{"compound": "Cl8 Co2 Cs1 Rh1", "space_group": "R-3", "method": "r²SCAN+U+rVV10", "E_hull [meV per atom]": 65, "ρ [g cm⁻³]": 3.59}
{"compound": "Al1 Cr4 Se8", "space_group": "F-43m", "method": "r²SCAN", "largest phonon frequency in the Brillouin zone [cm⁻¹]": 343, "average phonon frequency ⟨ω⟩ [cm⁻¹]": 175, "first-moment Debye temperature [K]": 335, "width of the widest forbidden frequency range between phonon bands [cm⁻¹]": 52, "zero-point energy [meV per atom]": 32.5, "cv at 298 K [J/(g K)]": 0.349}
{"compound": "Fe2 Ge7 Y3", "space_group": "C2/m", "method": "r²SCAN", "ρ [g cm⁻³]": 6.58, "signed distance to the hull of all other phases (positive above) [meV per atom]": 57, "cohesive energy per atom [eV per atom]": 4.55, "electronic DOS g(EF) [per eV per atom]": 0.44}
{"compound": "Ag2 Ba1 Mn1 Te4", "space_group": "I222", "method": "MS1", "net magnetization [μB per atom]": 0.44}
{"compound": "Ba1 Dy2 O5 Pd1 (100)", "space_group": "P4/mbm", "system": "top layer Dy, then 2 O", "method": "r²SCAN", "remark": "4f levels left out", "surface LUMO depth below the bulk conduction band minimum [eV]": 0.36, "direction-averaged surface stress (tensile positive) [N/m]": 0.1}
{"compound": "B1 Cu1 Hg2 S4", "space_group": "I-4", "system": "Cu-site Mg (MgCu)", "method": "r²SCAN with HSE06 band edges", "remark": "further charges may be stable", "trap level Et − Ev (+1/0) [eV]": 1.25, "trap depth Ec − Et (+1/0) [eV]": 0.01}
{"compound": "As1 Ga1 S1 Zn1", "space_group": "R3m", "system": "S vacancy (VS), Δμ at the growth limit of lowest defect ΔHf", "method": "r²SCAN with HSE06 band edges", "remark": "further charges may be stable", "defect formation energy at the valence band maximum (q = +2) [eV]": 0.85, "defect formation energy at the valence band maximum (q = +1) [eV]": 1.48, "defect formation energy at the valence band maximum (q = 0) [eV]": 1.69, "defect formation energy at the valence band maximum (q = -1) [eV]": 3.29, "defect formation energy at the valence band maximum (q = -2) [eV]": 4.74, "defect formation energy at the valence band maximum (q = -3) [eV]": 7.14}
{"compound": "ordered BaSe0.8S0.2", "space_group": "Immm", "system": "S-on-Se antisite defect (SSe), Wyckoff site 4j, x = 0.5, y = 0, z = 0.1, optimal growth conditions for forming the defect", "method": "r²SCAN+rVV10 with HSE06 band edges", "defect formation energy at the valence band maximum (q = 0) [eV]": 0.14}
{"compound": "Bi1 Ca1 Cl6 Tl1", "space_group": "P-31c", "method": "r²SCAN+rVV10", "magnitude of the Cl quadrupole coupling constant [MHz]": 16.3, "highest nuclear quadrupole resonance frequency of chlorine [MHz]": 8.56}
{"compound": "MoTeS4", "space_group": "P2/m", "system": "+3% biaxial strain in the (100) plane, other dimensions held", "method": "LDA", "net magnetization [μB per atom]": 0.22}
{"compound": "trigonal GeSb2Te4", "method": "r²SCAN+rVV10", "density of states at the Fermi level with spin-orbit coupling [per eV per atom]": 0.001}
{"compound": "Br7 Hg2 Na2 Rb1", "space_group": "Imm2", "method": "r²SCAN+rVV10", "E_hull [meV per atom]": 45, "cohesive energy per atom [eV per atom]": 2.42, "ρ [g cm⁻³]": 4.92, "spin-orbit-corrected formation energy per atom [eV per atom]": -1.168}